Calculations on a substitutional Cl impurity at the O site (Cl(O)) in tricalcium tellurate [P21/c] (atomic position 4e: 0.26, 0.73, 0.43) with r2SCAN with HSE06 band edges yield a trap level Et − Ev (+1/0) of 3.92 eV, a trap depth Ec − Et (+1/0) of 1.54 eV, a trap level Et − Ev (0/-1) of 4.03 eV and a trap depth Ec − Et (0/-1) of 1.42 eV.